Simulation summary

crystal & space group & method & remark & result \\
\hline
B2 HfRu & Pm-3m & DFT-PBE & - & unit cell volume (Z = 1) 33.98 Å³ \\
MgCd2ZnO4 & P3m1 & SevenNet-0+D3(BJ) (machine-learned potential) & - & unit cell volume (8 atoms) 113.9 Å³; volume per atom 14.24 Å³ \\
CsK$_3$Cl$_2$I$_2$ & I4/mmm, #139 & PET-OMAD-S (machine-learned potential) & - & unit cell volume 645.3 Å³; number of atoms in the cell 16; volume per atom 40.33 Å³ \\
Cd4SSeTe2 & Fmm2, #42 & Stillinger-Weber (force field) & - & unit cell volume 957.8 Å³; number of formula units Z 4 \\
BaSrZr$_2$O$_6$ & Pmm2, #25 & rigid-ion Morse (force field) & doubtful: the cell's symmetry or starting geometry may have kept it from a lower structure & unit cell volume 145.8 Å³; number of atoms in the cell 10 \\
Bi$_{16}$AuSc$_{15}$S$_{48}$ & R3, #146 & DFT (r2SCAN) & - & unit cell volume (hexagonal axes) 5758 Å³; number of atoms in the cell 240 \\
LaPtIn$_4$Ga$_2$ & P4/mmm, #123 & SevenNet-0 (machine-learned potential) & - & unit cell volume 188.4 Å³; number of formula units Z 1 \\
Y5Ni2Si & I4/mcm & DFT (r2SCAN) & - & unit cell volume (Z = 4) 738.6 Å³ \\
Pd$_2$Ag$_2$Zn & I4/mmm, #139 & optB86b-vdW & - & unit cell volume (Z = 2) 154.2 Å³ \\
In$_2$AsN & P4/mmm, #123 & hybrid DFT (HSE06) & - & unit cell volume (Z = 1) 71.83 Å³; volume per atom 17.96 Å³ \\
GaAlIn4P3Sb3 & Pmm2 & DFT (r2SCAN) & - & unit cell volume (12 atoms) 336.5 Å³ \\
NaCuPdBr$_6$ & R3, #146 & r2SCAN+rVV10 & - & unit cell volume (hexagonal axes, 27 atoms) 680.1 Å³ \\
Ag$_5$NiSn$_2$ & Pmm2, #25 & DFT (LDA) & - & unit cell volume 132.8 Å³; number of atoms in the cell 8 \\
BaCu$_2$PAs & P4mm, #99 & DFT (r2SCAN) & - & unit cell volume (5 atoms) 119.1 Å³ \\
CePt$_2$B$_2$C & I4/mmm, #139 & DFT (r2SCAN) & - & unit cell volume (12 atoms) 158.5 Å³; volume per atom 13.21 Å³ \\
tetragonal scheelite BiVO4 & I41/a & PBE+U & - & unit cell volume (Z = 4) 321.3 Å³ \\